Computed values

InTlRb₂Cl₆ (P2₁/c) | r2SCAN+rVV10 | minimum indium–chlorine bond distance d_min 2.52 Å | minimum thallium–chlorine bond distance d_min 3.06 Å | minimum rubidium–chlorine bond distance d_min 3.25 Å
RbAuI₄O₁₂ (C2) | r2SCAN meta-GGA | minimum iodine–oxygen bond distance d_min 1.79 Å | minimum gold–oxygen bond distance d_min 1.98 Å | minimum rubidium–oxygen bond distance d_min 2.87 Å
TiLaSbO₆ (P312) | r2SCAN meta-GGA | minimum titanium–oxygen bond distance d_min 1.97 Å | minimum antimony–oxygen bond distance d_min 1.98 Å | minimum lanthanum–oxygen bond distance d_min 2.46 Å
IrRhSc₂ (P4/mmm) | r2SCAN meta-GGA | minimum scandium–iridium bond distance d_min 2.78 Å | minimum scandium–rhodium bond distance d_min 2.78 Å
β-strontium cyanamide | r2SCAN meta-GGA | minimum carbon–nitrogen bond distance d_min 1.23 Å | minimum strontium–nitrogen bond distance d_min 2.63 Å
Ta3Nb3Sn2 (Pmm2) | r2SCAN meta-GGA | nearest-neighbour Nb–Nb distance 2.58 Å | minimum tantalum–niobium bond distance d_min 2.59 Å | nearest-neighbour Ta–Ta distance 2.65 Å | minimum niobium–tin bond distance d_min 2.94 Å | minimum tantalum–tin bond distance d_min 2.95 Å
Zn₂PdTi₅ (I4/mmm) | r2SCAN meta-GGA | minimum titanium–palladium bond distance d_min 2.75 Å | nearest-neighbour Ti–Ti distance 2.75 Å | nearest-neighbour Zn–Zn distance 2.75 Å
AcRbSiTe₄ (P2₁/m) | r2SCAN+rVV10 | minimum silicon–tellurium bond distance d_min 2.49 Å | minimum actinium–tellurium bond distance d_min 3.33 Å | minimum rubidium–tellurium bond distance d_min 3.70 Å
KPI₄ (C2) | r2SCAN+rVV10 | minimum phosphorus–iodine bond distance d_min 2.49 Å | minimum potassium–iodine bond distance d_min 3.48 Å
Os₂Tl₅Br₁₂ (P1̄) | r2SCAN+rVV10 | nearest-neighbour Os–Os distance 2.23 Å | minimum osmium–bromine bond distance d_min 2.44 Å | minimum thallium–bromine bond distance d_min 3.09 Å
KAlW2O8 (P-3m1) | r2SCAN meta-GGA | minimum tungsten–oxygen bond distance d_min 1.74 Å | minimum aluminum–oxygen bond distance d_min 1.88 Å | minimum potassium–oxygen bond distance d_min 2.83 Å
SnCoHf (P6̄2m) | r2SCAN meta-GGA | minimum cobalt–tin bond distance d_min 2.59 Å | minimum hafnium–cobalt bond distance d_min 2.80 Å
ScPSe2S2 (P-1) | r2SCAN+rVV10 | minimum phosphorus–sulfur bond distance d_min 2.06 Å | minimum phosphorus–selenium bond distance d_min 2.17 Å | minimum scandium–sulfur bond distance d_min 2.64 Å
Y₃LaS₆ (P2₁/m) | r2SCAN meta-GGA | minimum yttrium–sulfur bond distance d_min 2.66 Å | minimum lanthanum–sulfur bond distance d_min 2.94 Å
UO3 (I41/amd) | r2SCAN meta-GGA | minimum uranium–oxygen bond distance d_min 1.79 Å
(NH₄)₂Fe(C₂O₄)Cl₃·2H₂O (P2₁/m) | r2SCAN+U+rVV10 | minimum hydrogen–oxygen bond distance d_min 0.96 Å | minimum nitrogen–hydrogen bond distance d_min 1.02 Å | minimum carbon–oxygen bond distance d_min 1.23 Å | minimum iron–oxygen bond distance d_min 2.07 Å | minimum hydrogen–chlorine bond distance d_min 2.27 Å | minimum iron–chlorine bond distance d_min 2.31 Å
AsTe (P3̄m1) | r2SCAN+rVV10 | nearest-neighbour As–As distance 2.62 Å | minimum arsenic–tellurium bond distance d_min 2.82 Å
Ir₂RuW (Ama2) | r2SCAN meta-GGA | nearest-neighbour Ir–Ir distance 2.69 Å | nearest-neighbour Ru–Ru distance 2.69 Å | minimum tungsten–ruthenium bond distance d_min 2.69 Å
In₂Pd₈Zr (C2/m) | r2SCAN meta-GGA | minimum palladium–indium bond distance d_min 2.71 Å | minimum zirconium–palladium bond distance d_min 2.76 Å | nearest-neighbour Pd–Pd distance 2.77 Å
Zn₁₂Nb (I4/mmm) | r2SCAN meta-GGA | nearest-neighbour Zn–Zn distance 2.50 Å | minimum niobium–zinc bond distance d_min 2.96 Å
BaSr2PbI8 (P2/m) | r2SCAN+rVV10 | minimum lead–iodine bond distance d_min 3.21 Å | minimum strontium–iodine bond distance d_min 3.27 Å | minimum barium–iodine bond distance d_min 3.41 Å
Sn₂Nb₄C (Pbam) | r2SCAN meta-GGA | minimum niobium–carbon bond distance d_min 2.17 Å | minimum niobium–tin bond distance d_min 2.83 Å
aluminate sodalite Al₆Ca₄O₁₂Te | r2SCAN meta-GGA | minimum aluminum–oxygen bond distance d_min 1.75 Å | minimum calcium–oxygen bond distance d_min 2.28 Å | minimum calcium–tellurium bond distance d_min 3.12 Å
Sc9Ga3O2 (P-3m1) | r2SCAN meta-GGA | minimum scandium–oxygen bond distance d_min 2.16 Å | minimum scandium–gallium bond distance d_min 3.08 Å